La4As3Se (I4/mmm) by r2SCAN+rVV10 → field gradient Vzz (Se) 0.24 ×10²¹ V/m², field gradient's asymmetry (Se) 0.00
Au₇Ba₂Pd (P4̄m2) by r²SCAN → field gradient Vzz (Ba) 2.64 ×10²¹ V/m², field gradient's asymmetry (Ba) 0.33, quadrupole coupling size (Ba) 15.0 MHz, highest NQR line (Ba) 7.66 MHz, field gradient Vzz (Pd) 3.36 ×10²¹ V/m², field gradient's asymmetry (Pd) 0.00
Au₇Ba₂Sn (P4̄m2) by r²SCAN → field gradient Vzz (Ba) 3.16 ×10²¹ V/m², field gradient's asymmetry (Ba) 0.72, quadrupole coupling size (Ba) 18.0 MHz, highest NQR line (Ba) 9.76 MHz, field gradient Vzz (Sn) -15.4 ×10²¹ V/m², field gradient's asymmetry (Sn) 0.00
Ga₂Hf₂Rh (C2/m) by r²SCAN → field gradient Vzz (Rh) 7.35 ×10²¹ V/m², field gradient's asymmetry (Rh) 0.42
GaTe₄Zr₂ (P2/m) by r2SCAN+rVV10 → field gradient Vzz (Ga) -1.04 ×10²¹ V/m², field gradient's asymmetry (Ga) 0.54, quadrupole coupling size (Ga) 4.32 MHz, highest NQR line (Ga) 2.26 MHz
Cl₆SnZr (P3̄1c) by r2SCAN+rVV10 → field gradient Vzz (Cl) -6.33 ×10²¹ V/m², field gradient's asymmetry (Cl) 0.53, quadrupole coupling size (Cl) 12.5 MHz, highest NQR line (Cl) 6.54 MHz
Sc5Ru4Cu (P4/mmm) by r²SCAN → field gradient Vzz (Cu) -3.08 ×10²¹ V/m², field gradient's asymmetry (Cu) 0.00, quadrupole coupling size (Cu) 16.4 MHz, highest NQR line (Cu) 8.19 MHz
monoclinic FOSc (P2₁/c) by r²SCAN → field gradient Vzz (Sc) 2.06 ×10²¹ V/m², field gradient's asymmetry (Sc) 0.97, quadrupole coupling size (Sc) 11.0 MHz, highest NQR line (Sc) 2.11 MHz, field gradient Vzz (O) 0.76 ×10²¹ V/m², field gradient's asymmetry (O) 0.41
Ag₂GeRb₂Se₄ (Fddd) by r2SCAN+rVV10 → field gradient Vzz (Ge) -0.95 ×10²¹ V/m², field gradient's asymmetry (Ge) 0.45, quadrupole coupling size (Ge) 4.52 MHz, highest NQR line (Ge) 0.742 MHz, field gradient Vzz (Se) 30.6 ×10²¹ V/m², field gradient's asymmetry (Se) 0.77
Rb2LiRhF6 (R-3m) by r²SCAN → field gradient Vzz (Li) 0.057 ×10²¹ V/m², field gradient's asymmetry (Li) 0.00, quadrupole coupling size (Li) 0.055 MHz, highest NQR line (Li) 0.027 MHz
Ba2Zn(BO3)2 (R-3m) by r²SCAN → field gradient Vzz (Ba) 18.8 ×10²¹ V/m², field gradient's asymmetry (Ba) 0.00, quadrupole coupling size (Ba) 107 MHz, highest NQR line (Ba) 53.6 MHz, field gradient Vzz (Zn) 0.67 ×10²¹ V/m², field gradient's asymmetry (Zn) 0.00
Mg₁₂ScY₃ (P4/mmm) by r²SCAN → field gradient Vzz (Sc) -1.32 ×10²¹ V/m², field gradient's asymmetry (Sc) 0.00, quadrupole coupling size (Sc) 7.03 MHz, highest NQR line (Sc) 1.51 MHz
Co₂NiV (P4/mmm) by r²SCAN → field gradient Vzz (V) -0.02 ×10²¹ V/m², field gradient Vzz (Co) -1.70 ×10²¹ V/m², field gradient's asymmetry (Co) 0.22, quadrupole coupling size (Co) 17.2 MHz, highest NQR line (Co) 3.67 MHz, field gradient Vzz (Ni) -1.57 ×10²¹ V/m²
Ce₄Rh₁₂Si (Im3̄m) by r²SCAN → field gradient Vzz (Si) 0.00 ×10²¹ V/m²
C₃H₂KN₅O₅ (P2₁/c) by r2SCAN+rVV10 → field gradient Vzz (K) 1.54 ×10²¹ V/m², field gradient's asymmetry (K) 0.27, quadrupole coupling size (K) 2.25 MHz, highest NQR line (K) 1.14 MHz
Co₈Y₃ (Im3̄m) by r²SCAN → field gradient Vzz (Y) 6.63 ×10²¹ V/m², field gradient's asymmetry (Y) 0.00
NiPt₄Sb₃Sr₂ (P4̄m2) by r²SCAN → field gradient Vzz (Sr) 0.64 ×10²¹ V/m², field gradient's asymmetry (Sr) 0.47, quadrupole coupling size (Sr) 4.72 MHz, highest NQR line (Sr) 0.772 MHz
SrPd2F8 (C2/m) by r²SCAN → field gradient Vzz (Sr) 7.29 ×10²¹ V/m², field gradient's asymmetry (Sr) 0.37, quadrupole coupling size (Sr) 53.7 MHz, highest NQR line (Sr) 8.86 MHz
SrLaAgS3 (C2/m) by r2SCAN+rVV10 → field gradient Vzz (La) 0.98 ×10²¹ V/m², field gradient's asymmetry (La) 0.36, quadrupole coupling size (La) 4.88 MHz, highest NQR line (La) 1.03 MHz
BeF₄H₅LiN₂ (Pna2₁) by r²SCAN → field gradient Vzz (Li) 0.079 ×10²¹ V/m², field gradient's asymmetry (Li) 0.95, quadrupole coupling size (Li) 0.076 MHz, highest NQR line (Li) 0.043 MHz, field gradient Vzz (Be) -0.131 ×10²¹ V/m², field gradient's asymmetry (Be) 0.90
H₄NO₇P₂V (P2₁/c) by r2SCAN+U → field gradient Vzz (N) 0.96 ×10²¹ V/m², field gradient's asymmetry (N) 0.86, quadrupole coupling size (N) 0.477 MHz, highest NQR line (N) 0.461 MHz, field gradient Vzz (V) -8.39 ×10²¹ V/m², field gradient's asymmetry (V) 0.02
GeRh₅Sc₆ (Immm) by r²SCAN → field gradient Vzz (Ge) 0.92 ×10²¹ V/m², field gradient's asymmetry (Ge) 0.76, quadrupole coupling size (Ge) 4.38 MHz, highest NQR line (Ge) 0.695 MHz
YCo3Si7 (R-3c) by r²SCAN → field gradient Vzz (Y) 4.15 ×10²¹ V/m², field gradient's asymmetry (Y) 0.00, field gradient Vzz (Co) -5.86 ×10²¹ V/m², field gradient's asymmetry (Co) 0.44, quadrupole coupling size (Co) 59.5 MHz, highest NQR line (Co) 12.5 MHz
GdHTe (P-6m2) by r²SCAN → field gradient Vzz (Gd) 4.73 ×10²¹ V/m², field gradient's asymmetry (Gd) 0.00, quadrupole coupling size (Gd) 145 MHz, highest NQR line (Gd) 72.6 MHz, field gradient Vzz (H) -0.36 ×10²¹ V/m², field gradient's asymmetry (H) 0.00
BaCoO₂ (P3₁21) by r2SCAN+U → field gradient Vzz (Ba) -4.84 ×10²¹ V/m², field gradient's asymmetry (Ba) 0.45, quadrupole coupling size (Ba) 27.6 MHz, highest NQR line (Ba) 14.3 MHz, field gradient Vzz (Co) 4.42 ×10²¹ V/m², field gradient's asymmetry (Co) 0.87
ordered Sr₃.₅Ca₀.₅PdO₆ (R32) by r²SCAN → field gradient Vzz (Ca) -5.42 ×10²¹ V/m², field gradient's asymmetry (Ca) 0.00, quadrupole coupling size (Ca) 5.35 MHz, highest NQR line (Ca) 1.15 MHz
Ba₁₂MgZn₅ (Immm) by r²SCAN → field gradient Vzz (Mg) 0.91 ×10²¹ V/m², field gradient's asymmetry (Mg) 0.32, quadrupole coupling size (Mg) 4.36 MHz, highest NQR line (Mg) 1.28 MHz
ReH6Cl12 (P-1) by r2SCAN+rVV10 → field gradient Vzz (Re) 24.9 ×10²¹ V/m², field gradient's asymmetry (Re) 0.29, quadrupole coupling size (Re) 1166 MHz, highest NQR line (Re) 344 MHz
C16H18ClN3O2 (P-1) by r2SCAN+rVV10 → field gradient Vzz (Cl) -0.80 ×10²¹ V/m², field gradient's asymmetry (Cl) 0.46, quadrupole coupling size (Cl) 1.57 MHz, highest NQR line (Cl) 0.814 MHz
Ag₄Al₄Ca (I4/m) by r²SCAN → field gradient Vzz (Ca) 2.57 ×10²¹ V/m², field gradient's asymmetry (Ca) 0.00, quadrupole coupling size (Ca) 2.54 MHz, highest NQR line (Ca) 0.543 MHz, field gradient Vzz (Ag) 12.3 ×10²¹ V/m², field gradient's asymmetry (Ag) 0.23
Au₆HfSc (C2/m) by r²SCAN → field gradient Vzz (Sc) 1.17 ×10²¹ V/m², field gradient's asymmetry (Sc) 0.38, quadrupole coupling size (Sc) 6.22 MHz, highest NQR line (Sc) 1.31 MHz, field gradient Vzz (Hf) 7.52 ×10²¹ V/m²
Pt₂SbSn (P6̄m2) by r²SCAN → field gradient Vzz (Sn) 6.59 ×10²¹ V/m², field gradient's asymmetry (Sn) 0.00, field gradient Vzz (Sb) 3.16 ×10²¹ V/m², field gradient's asymmetry (Sb) 0.00, quadrupole coupling size (Sb) 41.6 MHz, highest NQR line (Sb) 12.5 MHz